DFT results

Calculations on hexagonal Mg2RhAl3 (P6_3/mmc, No. 194) with PET-OMat-S (machine-learned potential) yield a conventional cell volume of 203.4 Å³ and a number of atoms in the cell of 12. With DFT (PBE), we obtain for hexagonal LuGaO3 (P6_3/mmc, No. 194) a conventional cell volume of 121.4 Å³, a number of atoms in the cell of 10 and a volume per atom of 12.14 Å³. With SevenNet-l3i5 (machine-learned potential), we obtain for Na2PbCdCl6 (R3) a conventional cell volume (hexagonal axes) of 834.1 Å³ and a number of atoms in the cell of 30. With PET-OMAD-S (machine-learned potential), we obtain for CaLaN4 (C2) a conventional cell volume of 166.7 Å³, a number of atoms in the cell of 12 and a volume per atom of 13.89 Å³. With r2SCAN meta-GGA, we obtain for monoclinic CsI4 (P2_1/c, No. 14) a conventional cell volume (20 atoms) of 981.1 Å³ and a volume per atom of 49.05 Å³. With MACE-MPA-0 (machine-learned potential), we obtain for tetragonal BaPdF4 (I4/mcm, No. 140) a conventional cell volume (24 atoms) of 438.3 Å³. With r2SCAN meta-GGA, we obtain for HfTi8C (R3m) a conventional cell volume (hexagonal axes, 30 atoms) of 499.5 Å³ and a volume per atom of 16.65 Å³. With r2SCAN meta-GGA, we obtain for tetragonal Cs2CaCl4 (I4/mmm, No. 139) a conventional cell volume of 501.2 Å³ and a number of formula units Z of 2. Calculations on CuScSeTe (R3m) with PET-OMat-S+D3(BJ) (machine-learned potential) yield a conventional cell volume (hexagonal axes, 12 atoms) of 314.4 Å³. Calculations on ZnO (F-43m) with DFT (PBEsol) yield a conventional cell volume (Z = 4) of 94.11 Å³. Calculations on cubic KCrGeO4 (P2_13, No. 198) with PBE+U yield a conventional cell volume (28 atoms) of 528.9 Å³. Calculations on tetragonal Na2Cu2SeTe (P4mm, No. 99) with WC yield a conventional cell volume of 122.5 Å³ and a number of formula units Z of 1. Calculations on trigonal CaMg2Sb2 (P-3m1, No. 164) with PET-OMat-S (machine-learned potential) yield a conventional cell volume (Z = 1) of 144.4 Å³. With r²SCAN+rVV10, we obtain for orthorhombic WNiB (Cmcm, No. 63) a conventional cell volume of 123.9 Å³, a number of formula units Z of 4 and a volume per atom of 10.33 Å³. With HSEsol, we obtain for Ca2AlAsO6 (P21/c) a conventional cell volume of 196.0 Å³ and a number of formula units Z of 2. Calculations on monoclinic ZnCl2 with r²SCAN+rVV10 yield a conventional cell volume of 860.4 Å³ and a number of formula units Z of 12. Calculations on tetragonal PtPd2 (I4/mmm, No. 139) with PET-OMAD-S (machine-learned potential) yield a conventional cell volume of 87.92 Å³ and a number of atoms in the cell of 6. With DFT (PBEsol), we obtain for α-FeP4 a conventional cell volume of 421.2 Å³ and a number of formula units Z of 6. With r²SCAN+rVV10, we obtain for monoclinic C2H8NBr (P2_1/m, No. 11) a conventional cell volume (24 atoms) of 223.4 Å³. With rev-vdW-DF2, we obtain for rhombohedral P2S2Se (R-3m, No. 166) a conventional cell volume (hexagonal axes) of 286.4 Å³ and a number of atoms in the cell of 15. With r2SCAN meta-GGA, we obtain for monoclinic ZnCdHg4Se2Te4 (C2, No. 5) a conventional cell volume of 732.0 Å³, a number of atoms in the cell of 24 and a volume per atom of 30.50 Å³. Calculations on rhombohedral NaInCl4 (R-3m, No. 166) with PET-MAD-S 1.6 (machine-learned potential) yield a conventional cell volume (hexagonal axes, Z = 3) of 432.4 Å³. Calculations on cubic Ag3Hg (Pm-3m, No. 221) with HSE06 hybrid DFT yield a conventional cell volume of 74.56 Å³ and a number of atoms in the cell of 4. With r²SCAN+U, we obtain for CeYb4O5 (I4/m) a conventional cell volume of 282.2 Å³ and a number of atoms in the cell of 20. Calculations on tetragonal CaMn2Ge2 (I4/mmm, No. 139) with DFT (PBEsol) yield a conventional cell volume of 166.6 Å³ and a number of atoms in the cell of 10. Calculations on orthorhombic MgPb2S3 (Immm, No. 71) with HSE06 hybrid DFT yield a conventional cell volume (Z = 2) of 284.2 Å³. Calculations on rhombohedral Ge2Bi2Te5 (R3m, No. 160) with rev-vdW-DF2 yield a conventional cell volume (hexagonal axes, Z = 3) of 859.6 Å³ and a volume per atom of 31.84 Å³. With DFT (PBEsol), we obtain for trigonal Zn2InSb2 (P-3m1, No. 164) a conventional cell volume (5 atoms) of 121.5 Å³. With r2SCAN meta-GGA, we obtain for monoclinic Sr2CuP2O8 (C2/m, No. 12) (remark: not the ground state) a conventional cell volume of 369.6 Å³ and a number of formula units Z of 2. With r²SCAN+rVV10, we obtain for tetragonal Tl5Te3 (I4/mcm, No. 140) a conventional cell volume of 1015 Å³ and a number of atoms in the cell of 32. Calculations on trigonal Bi2Se (P-3m1, No. 164) with GFN1-xTB (tight binding) (remark: doubtful: it relaxed to a cell whose proportions differ from the given one's by over 8%) yield a conventional cell volume of 341.6 Å³ and a number of formula units Z of 4. With r2SCAN meta-GGA, we obtain for rhombohedral UNbN2 (R-3m, No. 166) a conventional cell volume (hexagonal axes, Z = 3) of 149.6 Å³.